Calculated properties

| Compound | Method | Remark | Vibrational entropy (300 K) [k_B per atom] | Phonon zero-point energy [meV atom⁻¹] |
|---|---|---|---|---|
| a-Si54N46 (2.952 g/cc) | r2SCAN+rVV10 | a learned potential made the glass | 1.41 | 100 |
| 74.4SiO2·11.1P2O5·14.4ZrO2 glass | r2SCAN+rVV10 | a learned potential made the glass | 1.80 | 101 |
| a-Si68N24O8 (at.%, 2.502 g/cc) | r2SCAN+rVV10 | a learned potential made the glass | 1.89 | 82.5 |
| a-(Al2O3)0.336(Na2O)0.227(SiO2)0.438 | r2SCAN+rVV10 | a learned potential made the glass | 2.01 | 87.7 |